DFT results

PBEsol gives orthorhombic AgMg2GaSe4 (Pmn21) a unit-cell volume of 405.6 Å³ and a number of atoms in the cell of 16.